1. ordered Ag3In0.5Al0.5 (R-3), neutral In on the Al site, 32-site supercell, all Δμ = 0 relative to the elemental phases: PBEsol E_form -0.02 eV
2. tin molybdenum oxide (SnMoO4) (I4_1md), neutral vacancy on the O sublattice, 8b site (0, 0.19, 0.25), under O-rich conditions: r2SCAN E_form 4.48 eV
3. Cu3Mg2SbO6 (R-3c), neutral Cu vacancy, Cu-rich: r2SCAN E_form 1.12 eV
4. IrS2 (Pnma), neutral Ir vacancy, site 4c at 0.3 0.25 0.06, Ir-rich: r2SCAN E_form 2.92 eV
5. ZrNCl (zirconium nitride chloride) (R-3m), neutral vacancy on the Zr sublattice, zirconium chemical potential at its upper limit: r²SCAN+rVV10 E_form 10.76 eV
6. Mg14AgIn (P4/mmm), neutral Mg vacancy (site 3 of 5), 32-atom cell, from the pure elements: PBEsol E_form 0.74 eV
7. niobium palladium silicide (NbPdSi) (Pnma), neutral vacancy on the Si sublattice, silicon chemical potential at its upper limit: r2SCAN E_form 2.92 eV
8. Y2MgGeO6 (R-3), neutral vacancy on the Ge sublattice, 40-site supercell, all Δμ = 0 relative to the elemental phases: PBEsol E_form 10.68 eV
9. Bi2Sb4Se3Te6 (P3m1), neutral vacancy on the Bi sublattice (next to 3 Se and 3 Te), 45-site supercell, all Δμ = 0 relative to the elemental phases: HSE06+D3(BJ) (remark: doubtful: it includes the strain energy of another functional's geometry) E_form 2.97 eV
10. CrVMoO7 (P-1), neutral V vacancy, V-rich: r²SCAN+U E_form 10.55 eV
11. hafnium nickel silicide (HfNiSi) (R-3m), neutral Hf on the Ni site (7-fold site), 36-site supercell, all Δμ = 0 relative to the elemental phases: r²SCAN+rVV10 (remark: doubtful: it includes the strain energy of another functional's geometry) E_form 5.66 eV
12. Sr3ScIn12 (P4/mmm), neutral Sr interstitial, 32-atom cell, from the pure elements: PET-OMat-S (machine-learned potential) E_form 0.35 eV
13. Mg2CdSn3O6 (Cm), neutral O vacancy (site 3 of 3), 48-atom cell, from the pure elements: rev-vdW-DF2 (remark: doubtful: it includes the strain energy of another functional's geometry) E_form 4.36 eV
14. shannonite (dilead oxycarbonate), neutral vacancy on the C sublattice, carbon chemical potential at its upper limit: r2SCAN E_form 6.27 eV
15. perovskite cesium calcium hydride, neutral vacancy on the H sublattice, 40-site supercell, all Δμ = 0 relative to the elemental phases: PET-OMat-S+D3(BJ) (machine-learned potential) E_form 1.17 eV
16. Co7Ga (Fm-3m), neutral Co vacancy (next to 10 Co and 2 Ga), 32-atom cell, Ga-rich: PBEsol E_form 1.50 eV
17. potassium sodium tin chloride (KNaSn2Cl6) (R3), neutral interstitial Sn, 30-site supercell, all Δμ = 0 relative to the elemental phases: LDA (remark: doubtful: it includes the strain energy of another functional's geometry) E_form 1.21 eV
18. Ni7B3 (P63mc), neutral Ni vacancy (site 1 of 3), 40-atom cell, B-rich: r2SCAN E_form 1.39 eV
19. barium molybdenum arsenide (Ba2Mo3As3) (P-6m2), neutral vacancy on the Ba sublattice, 1a site (0, 0, 0), Ba-rich conditions: r2SCAN E_form 2.46 eV
20. intermetallic TaPd9Ga2 (P4/mmm), neutral Pd on the Ta site, 48-site supercell, all Δμ = 0 relative to the elemental phases: PBEsol E_form 2.69 eV
21. beta-tellurium dioxide, neutral vacancy on the Te sublattice, tellurium chemical potential at its upper limit: r²SCAN+rVV10 E_form 5.54 eV
22. RbCaCl3 (R3c), neutral Ca-on-Rb antisite, 40-atom cell, from the pure elements: r²SCAN+D3(BJ) E_form 1.90 eV
23. hafnium titanium molybdenum carbide (HfTi3Mo4C8) (P2/m), neutral Hf on the Ti site (site 2 of 2), 32-site supercell, all Δμ = 0 relative to the elemental phases: r²SCAN-L (remark: doubtful: it includes the strain energy of another functional's geometry) E_form 0.13 eV
24. GaIn4NAs4 (I-4), neutral vacancy on the In sublattice, 30-site supercell, all Δμ = 0 relative to the elemental phases: SevenNet-0 (machine-learned potential) E_form 1.72 eV